{"formula": "Cd2PCl2", "sg": "C2/m", "xc": "MS0", "unit cell volume (Z = 4) [Å³]": 498.0, "volume per atom [Å³]": 24.90}
{"formula": "ZrTaSi", "sg": "P4/nmm", "xc": "SCAN", "unit cell volume (6 atoms) [Å³]": 107.8}
{"formula": "MgZn2Se3", "sg": "Immm", "xc": "PET-OMAD-S (machine-learned potential)", "unit cell volume (12 atoms) [Å³]": 227.8, "volume per atom [Å³]": 18.98}
{"formula": "Gd2YO3Cl3", "sg": "Pmmn, No. 59", "xc": "DFT-PBE", "unit cell volume [Å³]": 317.0, "number of formula units Z": 2}
{"formula": "titanium ruthenium silicide Ti2Ru2Si", "sg": "C2/m, No. 12", "xc": "DFT-r2SCAN", "unit cell volume (150 atoms) [Å³]": 2138, "volume per atom [Å³]": 14.25}
{"formula": "Au2ZnSiTe4", "sg": "I-4, No. 82", "xc": "PET-OMat-S (machine-learned potential)", "unit cell volume [Å³]": 482.1, "number of formula units Z": 2}
{"formula": "HfCrNO", "sg": "R3m, No. 160", "xc": "DFT-PBEsol", "unit cell volume (hexagonal axes, 12 atoms) [Å³]": 122.4}
{"formula": "HfZrS2Se2", "sg": "P3m1, No. 156", "xc": "LDA+SOC", "unit cell volume (6 atoms) [Å³]": 133.0}
{"formula": "Ru-Ni compound RuNi", "sg": "R-3m, No. 166", "xc": "DFT-PBEsol", "unit cell volume (hexagonal axes) [Å³]": 72.20, "number of atoms in the cell": 6}
{"formula": "copper magnesium aluminum telluride CuMg2AlTe4", "sg": "I-42m, No. 121", "xc": "PBEsol+U", "unit cell volume [Å³]": 481.3, "number of formula units Z": 2}
{"formula": "In", "sg": "P63/mmc", "xc": "DFT-PBEsol", "unit cell volume [Å³]": 50.86, "number of atoms in the cell": 2, "volume per atom [Å³]": 25.43}
{"formula": "Fe-Pt-Ni compound Fe2Pt3Ni3", "sg": "C2/m, No. 12", "xc": "DFT-PBE", "unit cell volume [Å³]": 210.4, "number of atoms in the cell": 16, "volume per atom [Å³]": 13.15}
{"formula": "α-CsCl", "sg": "Pm-3m", "xc": "DFT-PBEsol", "unit cell volume [Å³]": 66.93, "number of formula units Z": 1}
{"formula": "Li-Mg-La-Pd compound LiMgLaPd2", "sg": "I-4m2, No. 119", "xc": "DFT-HSE06", "unit cell volume [Å³]": 206.2, "number of atoms in the cell": 10}
{"formula": "ZnTeO4", "sg": "P2/c", "xc": "DFT-HSE06", "unit cell volume (12 atoms) [Å³]": 134.5}
{"formula": "Ti-Nb-Mn compound Ti3Nb2Mn5", "sg": "R3m, No. 160", "xc": "DFT-r2SCAN", "unit cell volume (hexagonal axes, Z = 3) [Å³]": 455.4}